With r²SCAN+rVV10, against HSE06's band edges, we obtain for Be_Al in HgAl₂Te₄ [I-4, no. 82] a deepest defect energy level (above the VBM or below the CBM, whichever is closer) of 0.42 eV, a defect donor level below the conduction band edge of 1.72 eV, an acceptor level above the VBM of 0.42 eV, a classical capture barrier height in the configuration coordinate diagram of 0.78 eV and an acceptor-related emission peak energy of 1.13 eV.
With DFT (LDA), we obtain for Ca₂MgSbAs [Cmc2₁, no. 36] a direction-averaged hole mass m_h (harmonic mean) of 0.264 m₀.